Simulation summary

Hf5Zn2Al (space group Fmmm); DFT (PBEsol) (remark: doubtful: it relaxed to a cell whose proportions differ from the given one's by over 8%); density of states within about 0.4 eV of the Fermi level 0.781 states/eV per atom
YCu2O4 (space group I41/a); DFT (PBEsol); density of states within about 0.4 eV of the Fermi level 0.397 states/eV per atom; spin polarisation near the Fermi level 23.92 %; largest spin moment on one atom 0.229 μB